Computed values

Calculations on Fe3RhO6 in Cm with r²SCAN+U yield a net magnetization μ₀M with unconstrained spin directions of 0.00 T and a net magnetisation per magnetic atom with non-collinear spins allowed of 0.00 Bohr magnetons.
With r2SCAN, we obtain for Bi2Fe4O9 in Pbam a net magnetization μ₀M with unconstrained spin directions of 0.00 T and a net magnetisation per magnetic atom with non-collinear spins allowed of 0.00 Bohr magnetons.
With r²SCAN+U, we obtain for K2BaFe6O11 in P4bm a net magnetization μ₀M with unconstrained spin directions of 0.00 T and an energy of the FM state above the lowest magnetic order (collinear or noncollinear) of 307 meV per magnetic atom.